Simulation summary

Compound  Symmetry  Method  Remark  Result
Ir$_2$Co$_5$  R$\bar{3}$m  MACE-MPA-0 (machine-learned potential)  -  cell volume (hexagonal axes, Z = 3) 257.8 Å³; volume per atom 12.28 Å³
Ca$_3$Pd$_{15}$Ag$_2$  Cmmm  DFT-r2SCAN  -  cell volume 656.0 Å³; number of formula units Z 2
Ba$_2$Au$_4$Ga$_3$Sb  P$\bar{4}$m2  DFT-r2SCAN  -  cell volume (Z = 1) 238.9 Å³
layered LiVO2  R-3m  r2SCAN+D4  -  cell volume (hexagonal axes, 12 atoms) 104.4 Å³
YRe$_2$GeC  Cmcm  DFT-r2SCAN  -  cell volume (20 atoms) 321.3 Å³; volume per atom 16.07 Å³
LiYGa4  P-6m2  DFT-PBE  -  cell volume 113.0 Å³; number of atoms in the cell 6; volume per atom 18.84 Å³
RbLiFe$_2$O$_4$  I4/mmm  r2SCAN+U  -  cell volume 236.2 Å³; number of formula units Z 2; volume per atom 14.76 Å³
Au$_5$Al$_3$  Cmmm  SG4  -  cell volume (Z = 2) 258.2 Å³
Nb$_3$TeI$_7$  P6$_3$mc  r2SCAN+rVV10  -  cell volume 709.1 Å³; number of formula units Z 2
WMo2ReS8  Pmm2  GFN1-xTB (tight binding)  doubtful: it relaxed to a cell whose proportions differ from the given one's by over 8%  cell volume (Z = 1) 209.3 Å³; volume per atom 17.44 Å³
CuAg  I41/amd  DFT (LDA)  -  cell volume (8 atoms) 109.0 Å³; volume per atom 13.62 Å³
Nb3Rh  Pm-3n  LAK  -  cell volume 142.2 Å³; number of formula units Z 2
Mg$_3$Ni$_2$In$_2$  R$\bar{3}$m  DFT-r2SCAN  -  cell volume (hexagonal axes, Z = 3) 369.6 Å³
Mg$_6$S$_2$Te$_3$Se  P1  DFT-r2SCAN  -  cell volume 340.6 Å³; number of formula units Z 1
ScHf$_2$NbC$_4$  P2/m  DFT-r2SCAN  -  cell volume (8 atoms) 96.78 Å³; volume per atom 12.10 Å³
CaCd$_2$Sb$_2$  P$\bar{3}$m1  AM05  -  cell volume (5 atoms) 141.2 Å³
Ba$_3$In$_4$O$_9$  R32  DFT-PBEsol  -  cell volume (hexagonal axes, Z = 3) 733.6 Å³; volume per atom 15.28 Å³
Th$_4$As$_3$PTe$_4$  I$\bar{4}$2m  SevenNet-l3i5 (machine-learned potential)  -  cell volume 655.0 Å³; number of atoms in the cell 24
Na$_8$Se$_3$O  Pm$\bar{3}$m  DFT-r2SCAN  -  cell volume 271.4 Å³; number of atoms in the cell 12; volume per atom 22.62 Å³
Os$_2$Pt$_2$H  P$\bar{3}$m1  r2SCAN+rVV10  -  cell volume (Z = 2) 126.9 Å³
PtGeSi  Imm2  OFR2  -  cell volume 96.72 Å³; number of atoms in the cell 6
LiHV$_2$O$_6$  R3  DFT-PBEsol  -  cell volume (hexagonal axes, Z = 3) 279.7 Å³; volume per atom 9.325 Å³
Cs$_2$NbO$_3$F  I4mm  vdW-DF2  -  cell volume 275.8 Å³; number of atoms in the cell 14
Ga$_2$Al$_4$NSb$_5$  P3m1  DFT-PBEsol  -  cell volume 313.7 Å³; number of atoms in the cell 12
TiSi2-type TiGe$_2$  -  PET-OMat-S (machine-learned potential)  -  cell volume 388.6 Å³; number of atoms in the cell 24
ZrW2Se4Te2  P3m1  rVV10  -  cell volume (9 atoms) 218.6 Å³
CsAlTe2  C2/c  r2SCAN+rVV10  -  cell volume 2502 Å³; number of formula units Z 16
CaNiSi$_3$  I4mm  SevenNet-0 (machine-learned potential)  -  cell volume 163.0 Å³; number of atoms in the cell 10
wurtzite CdTe  -  TPSS  -  cell volume 144.5 Å³; number of formula units Z 2; volume per atom 36.13 Å³
Nb$_2$P$_2$SeS  Imm2  DFT-PBEsol  -  cell volume 197.4 Å³; number of formula units Z 2
BaY  P$\bar{6}$m2  DFT-PBEsol  -  cell volume (2 atoms) 78.10 Å³
InGa$_2$B$_2$As$_5$  R3m  DFT-PBEsol  -  cell volume (hexagonal axes, 30 atoms) 598.5 Å³; volume per atom 19.95 Å³